Computed values

Compound  Space group  Method  Result
CoZr6Br15  Im-3m, no. 229  r²SCAN+rVV10  average volume per atom 27.6 Å3/atom
Ca3Pt4Si2  C2/m, no. 12  DFT (r2SCAN)  interband ε2 at 0.5 eV 62; interband ε2 at 0.75 eV 51; interband ε2 at 1 eV 46; interband ε2 at 1.25 eV 28; interband ε2 at 1.5 eV 19; interband ε2 at 2 eV 12
Mg3InBi  Cmcm, no. 63  r²SCAN+rVV10  intraband plasma frequency 4.75 eV; rms electron group velocity at EF 8.11 ×10⁵ m/s; ρλ 18.8 ×10⁻¹⁶ Ω m²; lowest Drude plasma frequency 4.12 eV; largest principal plasma frequency 5.69 eV; best-axis ρλ 14.0 ×10⁻¹⁶ Ω m²
germanium/Ge0.875Si0.125 heterojunction, pseudomorphic on Si0.25Ge0.75(001)  -  HSE06 + spin-orbit coupling  conduction-band offset (Ge0.875Si0.125 minus Ge) 0.0247 eV; valence-band offset (Ge minus Ge0.875Si0.125) 0.128 eV; computed Eg(Ge) 0.704 eV; computed Eg(Si0.125Ge0.875) 0.856 eV